DFT results

crystal  symmetry  theory  result
Ni2MnSi  #225  PBE  unit cell volume 184.8 Å³; number of atoms in the cell 16; volume per atom 11.55 Å³
rock-salt BeTe  -  PBEsol  unit cell volume 149.2 Å³; number of formula units Z 4
B1 GaN  -  r2SCAN  unit cell volume 74.99 Å³; number of atoms in the cell 8
NiCuRuW  #47  r2SCAN  unit cell volume 51.27 Å³; number of atoms in the cell 4
AcPdSn  P-6m2  r2SCAN  unit cell volume 82.89 Å³; number of atoms in the cell 3; volume per atom 27.63 Å³
NpY3Na3Te8  #166  r²SCAN+rVV10  unit cell volume (hexagonal axes) 1484 Å³; number of atoms in the cell 45
WTaCN  #160  LAK  unit cell volume (hexagonal axes, 12 atoms) 132.7 Å³
Al2Sc2InYN6  #8  HSE06  unit cell volume 265.2 Å³; number of atoms in the cell 24